Calculated properties

magnesium platinum germanide (Mg2Pt3Ge2) (space group R3m, rhombohedral)
functional: r2SCAN
conventional cell volume (hexagonal axes): 348.8 Å³
number of atoms in the cell: 21

Rb2BiTaO6 (space group R-3m)
functional: r2SCAN
conventional cell volume (hexagonal axes, Z = 6): 838.8 Å³
volume per atom: 13.98 Å³

perovskite KZnF3
functional: PET-OMat-S (machine-learned potential)
conventional cell volume: 70.47 Å³
number of formula units Z: 1

LaScPd2Ga2 (space group P-3m1)
functional: PBEsol
conventional cell volume: 116.4 Å³
number of atoms in the cell: 6

Li3Sb (space group Fm-3m)
functional: PBEsol+D3
conventional cell volume (Z = 4): 265.0 Å³

YMn2Co intermetallic (space group R-3m, rhombohedral)
functional: r2SCAN
conventional cell volume (hexagonal axes, Z = 9): 610.6 Å³
volume per atom: 16.96 Å³

SiSn (space group I-4m2, tetragonal)
functional: LDA
conventional cell volume: 82.27 Å³
number of formula units Z: 2
volume per atom: 20.57 Å³

Hf2BiAs (space group R-3m)
functional: HSE06
conventional cell volume (hexagonal axes): 271.1 Å³
number of atoms in the cell: 12

MgTa2Mn (space group I4/mmm)
functional: r2SCAN
conventional cell volume: 138.2 Å³
number of formula units Z: 2

cesium lanthanum osmium oxide (CsLaOs2O7) (space group P4/mmm, tetragonal)
functional: r2SCAN
conventional cell volume (11 atoms): 165.2 Å³
volume per atom: 15.02 Å³

Rh4Zr3Te4 (space group P-43m)
functional: r2SCAN+rVV10
conventional cell volume: 246.1 Å³
number of atoms in the cell: 11

ZnSi3P2 (space group Cmc21)
functional: HSEsol
conventional cell volume: 458.4 Å³
number of formula units Z: 4

NaCrP2S6 (space group C2/c, monoclinic)
functional: r2SCAN+rVV10
conventional cell volume (Z = 4): 871.2 Å³

P2-type NaCoO2
functional: MACE-MPA-0 (machine-learned potential)
conventional cell volume (Z = 2): 80.84 Å³

Ti6SbSe (space group Pm-3, cubic)
functional: PBE
conventional cell volume (8 atoms): 135.0 Å³

strontium lead selenide (Sr3PbSe4) (space group I4/mmm, tetragonal)
functional: r2SCAN+rVV10
conventional cell volume (Z = 2): 481.1 Å³
volume per atom: 30.07 Å³